When silicon monotelluride (SiTe) (Cmc2<sub>1</sub>) is calculated with r²SCAN+D4, the unit cell volume is 231.7 Å³ and the number of atoms in the cell is 8.

When SnCdPb<sub>2</sub>Te<sub>4</sub> (R3m) is calculated with GGA-PBEsol, the unit cell volume (hexagonal axes) is 747.8 Å³, the number of formula units Z is 3 and the volume per atom is 31.16 Å³.

When PtSbSe (Pmn2<sub>1</sub>) is calculated with PET-MAD-S 1.6 (machine-learned potential), the unit cell volume (6 atoms) is 136.5 Å³.

When GeSi<sub>3</sub>O<sub>8</sub> (C2/m) is calculated with MACE-MPA-0 (machine-learned potential), the unit cell volume is 203.7 Å³ and the number of formula units Z is 2.